| Formula | Symmetry | Theory | Result |
|---|---|---|---|
| ordered In0.2Al0.8Sb | Imm2 | r2SCAN+rVV10 | average In Bader charge 0.52 e; average Al Bader charge 1.80 e; average Sb Bader charge -1.54 e |
| Hf3ZrAg2 | P4mm | r2SCAN meta-GGA | average Ag Bader charge -1.19 e |
| Ru6Al5As | Immm | r2SCAN meta-GGA | average Ru Bader charge -1.72 e; average Al Bader charge 2.08 e; average As Bader charge -0.06 e |
| CsRbFeBr4 | P-1 | r2SCAN+U+rVV10 | average Cs Bader charge 0.86 e; average Rb Bader charge 0.85 e; average Fe Bader charge 1.16 e; average Br Bader charge -0.72 e |
| MgZr2TiC | P4/mmm | r2SCAN meta-GGA | average Mg Bader charge 1.39 e; average Zr Bader charge 0.42 e; average Ti Bader charge 0.59 e; average C Bader charge -2.80 e |
| K3HoBi2Se6 | C2/m | r2SCAN+rVV10 | average K Bader charge 0.80 e; average Ho Bader charge 1.90 e; average Bi Bader charge 1.20 e; average Se Bader charge -1.12 e |
| Sb(SH)S | Pnma | r2SCAN+rVV10 | average Sb Bader charge 1.30 e; average H Bader charge 0.01 e; average S Bader charge -0.66 e |
| Cu5Zn7 | C2/m | r2SCAN meta-GGA | average Cu Bader charge -0.14 e; average Zn Bader charge 0.10 e |
| RuOF3 | P2_12_12_1 | r2SCAN meta-GGA | average Ru Bader charge 2.37 e; average O Bader charge -0.74 e; average F Bader charge -0.55 e |
| BaLaIn6 | Pmm2 | r2SCAN meta-GGA | average Ba Bader charge 1.15 e; average La Bader charge 1.34 e; average In Bader charge -0.42 e |
| Ti4PdZn3 | Pmma | r2SCAN meta-GGA | average Ti Bader charge 1.06 e; average Pd Bader charge -1.62 e; average Zn Bader charge -0.87 e |
| TiV5Mn6 | Cmmm | r2SCAN meta-GGA | average Ti Bader charge 1.11 e; average V Bader charge 0.60 e; average Mn Bader charge -0.68 e |
| Sc2GeSe | R-3m | r2SCAN meta-GGA | average Sc Bader charge 1.63 e; average Ge Bader charge -1.85 e; average Se Bader charge -1.41 e |
| Na3AgF6 | P2_1/c | r2SCAN meta-GGA | average Na Bader charge 0.91 e; average Ag Bader charge 1.57 e; average F Bader charge -0.72 e |
| Ag7SnSe6 | R3 | r2SCAN meta-GGA | average Ag Bader charge 0.33 e; average Sn Bader charge 1.31 e; average Se Bader charge -0.60 e |
| CaPt2AlSn | P4/nmm | r2SCAN meta-GGA | average Ca Bader charge 1.44 e; average Pt Bader charge -1.88 e; average Al Bader charge 1.89 e; average Sn Bader charge 0.43 e |